[DFT-r2SCAN] Ta3V2N5 (Amm2): cell volume (20 atoms) = 198.8 Å³, volume per atom = 9.941 Å³
[SevenNet-0+D3(BJ) (machine-learned potential)] SnCaHf2O6 (Amm2): unit cell volume (Z = 2) = 279.8 Å³
[r2SCAN+rVV10] CsTl2TeSe (P21/m): unit cell volume (10 atoms) = 381.1 Å³
[DFT-r2SCAN] Ta3InC2 (P63/mmc): cell volume V = 167.5 Å³, number of formula units Z = 2, volume per atom = 13.96 Å³